First-principles data

La3GaSe6 (lanthanum gallium selenide) [Cmc21] by HSEsol -> unit-cell volume (Z = 4) 1146 Å³
LaGaGe [I41md] by SevenNet-l3i5 (machine-learned potential) -> unit cell volume (12 atoms) 283.3 Å³
Ba3Ge2Si2 [Immm] by DFT (PBEsol) -> volume of the unit cell (Z = 2) 398.4 Å³
monoclinic Ba2BiTaO6 by DFT (PBEsol) -> cell volume (20 atoms) 310.7 Å³
Na4Y3InO8 (sodium yttrium indium oxide) [R-3m] by r2SCAN meta-GGA -> conventional cell volume (hexagonal axes, 48 atoms) 644.6 Å³, volume per atom 13.43 Å³
intermetallic Ru2Co2PdNi3 [Pmm2] by DFT (PBEsol) -> unit cell volume (Z = 1) 93.80 Å³
C6H8N2O2 [P21/c] by r2SCAN+D4 -> unit cell volume 306.1 Å³, number of atoms in the cell 36
Cs3Co2O5 (cesium cobalt oxide) [C2/m] by r2SCAN+U -> unit cell volume (Z = 4) 833.2 Å³